First-principles data

| Compound | Symmetry | Theory | Result |
|---|---|---|---|
| LaRhAl4Si2 | P4/mmm | PBEsol | wavenumber of the lowest-lying optical phonon at the Brillouin zone centre (negative if imaginary) 95.33 cm^-1; average linear thermal expansion coefficient at 300 K 10.00 10⁻⁶/K; heat-capacity-weighted average of the mode Grüneisen parameters at 300 K 1.542; heat capacity at constant pressure (300 K) 181.44 J/(mol K); third-law entropy at 298.15 K 210.16 J/(mol K) |
| Ac3As2Se | Immm | r2SCAN+rVV10 | hull distance 0.0 meV atom⁻¹; E_coh 5.36 eV atom⁻¹; DOS(EF) 0.29 per eV per atom; unenhanced Sommerfeld coefficient γ 4.08 mJ/(mol K²); calculated density 7.78 g/cm³; DFT+SOC formation energy -1.963 eV atom⁻¹ |
| In4Bi | P-3m1 | r2SCAN+rVV10 | hull distance 66 meV atom⁻¹; E_coh 2.58 eV atom⁻¹; DOS(EF) 0.45 per eV per atom; unenhanced Sommerfeld coefficient γ 5.35 mJ/(mol K²); calculated density 8.16 g/cm³; DFT+SOC formation energy 0.051 eV atom⁻¹ |
| MgTi2O4 | I4_1/a | r2SCAN+U | isochoric heat capacity CV at T = 50 K 8.4 J/(mol K); isochoric heat capacity CV at T = 100 K 37.8 J/(mol K); isochoric heat capacity CV at T = 200 K 98.0 J/(mol K); isochoric heat capacity CV at T = 298 K 130.2 J/(mol K); isochoric heat capacity CV at T = 600 K 161.7 J/(mol K); isochoric heat capacity CV at T = 1000 K 169.4 J/(mol K) |
| Sr2CuFeO6 | Fm-3m | r2SCAN+U | hull distance 75 meV atom⁻¹; DOS(EF) 0.36 per eV per atom; unenhanced Sommerfeld coefficient γ 8.4 mJ/(mol K²); calculated density 5.75 g/cm³ |
| Co3MnSe4 | P-43m | r2SCAN | isochoric heat capacity CV at T = 50 K 59.2 J/(mol K); isochoric heat capacity CV at T = 100 K 126.4 J/(mol K); isochoric heat capacity CV at T = 200 K 175.2 J/(mol K); isochoric heat capacity CV at T = 298 K 188.0 J/(mol K); isochoric heat capacity CV at T = 600 K 196.8 J/(mol K); isochoric heat capacity CV at T = 1000 K 198.4 J/(mol K) |
| Pt5GaSn | P4/mmm | r2SCAN | hull distance 57 meV atom⁻¹; E_coh 5.34 eV atom⁻¹; DOS(EF) 0.46 per eV per atom; unenhanced Sommerfeld coefficient γ 7.49 mJ/(mol K²); calculated density 16.41 g/cm³; DFT+SOC formation energy -0.377 eV atom⁻¹ |
| CaBe5N4 | I-4 | a learned potential, harmonic, at constant volume, without any electrons' part, on a structure that the potential relaxed and DFT didn't | harmonic vibrational heat capacity at T = 298 K using a machine-learning force field (MLFF) 140 J/(mol K) |
| InGa2N3 | Cc | r2SCAN | isochoric heat capacity CV at T = 50 K 16.2 J/(mol K); isochoric heat capacity CV at T = 100 K 44.4 J/(mol K); isochoric heat capacity CV at T = 200 K 84.0 J/(mol K); isochoric heat capacity CV at T = 298 K 109.2 J/(mol K); isochoric heat capacity CV at T = 600 K 136.8 J/(mol K); isochoric heat capacity CV at T = 1000 K 144.6 J/(mol K) |
| Rb2NaHoF6 | I4/m | r2SCAN | isochoric heat capacity CV at T = 50 K 90 J/(mol K); isochoric heat capacity CV at T = 100 K 153 J/(mol K); isochoric heat capacity CV at T = 200 K 207 J/(mol K); isochoric heat capacity CV at T = 298 K 227 J/(mol K); isochoric heat capacity CV at T = 600 K 243 J/(mol K); isochoric heat capacity CV at T = 1000 K 247 J/(mol K) |
| CoNiAs6 | C2/m | r2SCAN | hull distance 22 meV atom⁻¹; E_coh 3.55 eV atom⁻¹; DOS(EF) 0.42 per eV per atom; unenhanced Sommerfeld coefficient γ 7.84 mJ/(mol K²); calculated density 6.67 g/cm³ |
| Pd3BiP | Imma | r2SCAN | hull distance 87 meV atom⁻¹; E_coh 3.93 eV atom⁻¹; DOS(EF) 0.35 per eV per atom; unenhanced Sommerfeld coefficient γ 4.15 mJ/(mol K²); calculated density 9.95 g/cm³; DFT+SOC formation energy -0.305 eV atom⁻¹ |